HSE06+BSE run on FrKLaAgCl6 [F-43m] (remark: doubtful) finished: binding energy E_b of the lowest-energy direct exciton = 1.558 eV, lowest bright exciton energy = 4.230 eV, energy at which optical absorption first reaches 10 per micrometre = 4.195 eV, 589 nm reflectivity = 7.932 %, real part of the complex refractive index at 589 nm = 1.784
r2SCAN meta-GGA run on Zr2AgGa [Fm-3m] finished: ε_1 at 633 nm = 1.1, Im(ε) at 633 nm = 24
r2SCAN+rVV10 run on KCuS [Pnma] finished: phonon free energy F_ph(50 K) = 29 meV atom⁻¹, phonon free energy F_ph(100 K) = 23 meV atom⁻¹, phonon free energy F_ph(200 K) = 0.0 meV atom⁻¹, phonon free energy F_ph(298 K) = -35 meV atom⁻¹, phonon free energy F_ph(600 K) = -182 meV atom⁻¹, phonon free energy F_ph(1000 K) = -437 meV atom⁻¹
r2SCAN+rVV10 run on film of zinc aluminum telluride (100) on zinc selenide (110) finished: ideal work of separation (W_sep) = 0.12 J m⁻², shortest interfacial contact distance = 3.59 Å, interface dipole potential = -0.14 eV
r2SCAN meta-GGA run on Mg3Zn9Ga2 [#71] finished: color coordinate L* = 91, a* value = -1, CIELAB b* (+ yellow, − blue) = 0.00, chroma (C*_ab) = 1
r2SCAN meta-GGA run on K2SrOsO5 [#71] finished: heat of formation = -1.9 eV atom⁻¹
r2SCAN + spin-orbit coupling run on CaAs2O6 [#162], electrons finished: S (600 K, doping 1e+18 cm⁻³) = -492 μV K⁻¹, S (600 K, doping 1e+19 cm⁻³) = -297 μV K⁻¹, S (600 K, doping 1e+20 cm⁻³) = -124 μV K⁻¹
r2SCAN meta-GGA run on Ta6MoIr [#139] finished: ρλ product along the least favorable axis = 18.6 ×10⁻¹⁶ Ω m²